Simulation summary

r2SCAN+rVV10 gives KSmS₂(0001)/rhombohedral Al₂O₃(0001) a work per unit area to separate the interface into two free surfaces of 0.714 J/m^2, a smallest cross-interface atomic separation of 2.48 Å and a potential step due to the interface dipole of -2.36 eV.